Simulation summary

According to DFT (r2SCAN), MoZn2SiN4 [Pc, No. 7] has a ΔH_f of -0.65 eV/atom. According to r²SCAN+rVV10 shifted to the HSE06 gap, Na2TlIrCl8 [P2/m] has a static index of refraction (electronic only) of 2.06, an ε_∞ of 4.23, a RI at 589 nm of 2.31, a Δn (long-wavelength limit) of 0.342, a birefringence Δn at 589 nm of 0.676 and a photon energy hν at the 1 per micron onset of direct absorption of 1.97 eV.